First-principles data

Q: What does r²SCAN+rVV10 give for beta-In2Se3 (R-3m)?
A: The calculated Kane energy EP of the lowest direct interband transition is 0.06 eV and the calculated absorption onset offset E_onset − Eg is 0.62 eV.

Task: estimate the r2SCAN result for monoclinic SrYAgS₃ (C2/m, monoclinic).
Answer: calculated Kane energy EP of the lowest direct interband transition 0.01 eV

Task: estimate the r2SCAN result for rhombohedral BaSbO₃ (R3̄, rhombohedral).
Answer: calculated Kane energy EP of the lowest direct interband transition 3.34 eV

Q: What does r²SCAN+D4 give for orthorhombic SiPCl (Pnnm, orthorhombic)?
A: The calculated Kane energy EP of the lowest direct interband transition is 0.00 eV.

Q: What does r²SCAN+rVV10 give for monoclinic SnWO₄ (C2/c, monoclinic)?
A: The calculated Kane energy EP of the lowest direct interband transition is 2.05 eV.

Task: estimate the r²SCAN+rVV10 result for ZnP2S3 (P-1).
Answer: calculated Kane energy EP of the lowest direct interband transition 2.65 eV

Task: estimate the r2SCAN result for monoclinic AcSeBr (P2₁/c, monoclinic).
Answer: calculated Kane energy EP of the lowest direct interband transition 0.51 eV

Task: estimate the r²SCAN+rVV10 result for hexagonal RbCdSb (P6̄m2, hexagonal).
Answer: calculated Kane energy EP of the lowest direct interband transition 10.76 eV

Q: What does r²SCAN+rVV10 give for hexagonal K₅NaP₂ (P6̄m2, hexagonal) (gap: G0W0, wavelength: 589, thickness: 500)?
A: The calculated Kane energy EP of the lowest direct interband transition is 0.10 eV.

Task: estimate the r²SCAN+rVV10 result for B3 AlSb.
Answer: calculated Kane energy EP of the lowest direct interband transition 17.72 eV

Task: estimate the r2SCAN result for NbOBr2 (C2/m) (gap: HSE06, wavelength: 589, thickness: 500).
Answer: calculated Kane energy EP of the lowest direct interband transition 0.00 eV

Task: estimate the r2SCAN result for tetragonal BeCN₂ (I4̄m2, tetragonal) (gap: HSE06, wavelength: 589, thickness: 500).
Answer: calculated Kane energy EP of the lowest direct interband transition 0.03 eV

Task: estimate the r²SCAN+rVV10 result for monoclinic NaAgHgO₂ (Cc, monoclinic) (gap: HSE06, wavelength: 589, thickness: 500).
Answer: calculated Kane energy EP of the lowest direct interband transition 0.21 eV

Q: What does r²SCAN+rVV10 give for monoclinic Li₃CaVN₃ (C2/m, monoclinic) (gap: HSE06, wavelength: 589, thickness: 500)?
A: The calculated Kane energy EP of the lowest direct interband transition is 0.31 eV.

Task: estimate the r²SCAN+rVV10 result for trigonal Tl₂TiF₆ (P3̄m1, trigonal) (gap: HSE06, wavelength: 225, thickness: 500).
Answer: calculated Kane energy EP of the lowest direct interband transition 0.33 eV

Q: What does r2SCAN give for LiAgSn2Te3 (R3m) (gap: HSE06, wavelength: 589, thickness: 500)?
A: The calculated Kane energy EP of the lowest direct interband transition is 0.40 eV.

Q: What does r²SCAN+D4 give for triclinic (P₄S₄)(NH₃)₂ (P1, triclinic) (gap: HSE06, wavelength: 589, thickness: 500)?
A: The calculated Kane energy EP of the lowest direct interband transition is 0.01 eV.

Q: What does r2SCAN give for orthorhombic SrMgSi (Pnma, orthorhombic)?
A: The calculated Kane energy EP of the lowest direct interband transition is 0.00 eV and the calculated absorption onset offset E_onset − Eg is 0.48 eV.